Q: What does r2SCAN meta-GGA give for Al3NiEr3Ge2 (P-62m)?
A: The percent change of axes for 1 percent of volume (a) is 0.37 and the percent change of axes for 1 percent of volume (c) is 0.27.